DFT results

Task: estimate the r2SCAN+rVV10 result for a rhombohedral BiFeO₃(112̄0)/trigonal BaMg₂Sb₂(101̄1) stack.
Answer: minimum distance across the interface d_min 1.93 Å